| Crystal | Symmetry | Case | Theory | Vacuum work function [eV] |
|---|---|---|---|---|
| La6Rh5 | P-31c | (10-10) surface | r2SCAN meta-GGA | 2.69 |
| tetragonal Ag$_4$Au (110) | I4/m | 9.1 Å thick | WC | 4.28 |
| tetragonal ZnCo$_2$Zr$_3$ (102) | P4/mmm | - | r2SCAN meta-GGA | 3.67 |